First-principles data

At the HSE06 hybrid DFT level, Cu₂U₃O₈(CO₃)₂(OH)₂·4H₂O (space group P1̄, triclinic) shows a sizes of the largest moments within atomic spheres (Cu) of 0.78 μB.

According to r2SCAN meta-GGA, YOsIr (space group R-3m) has a bulk modulus of 218 GPa.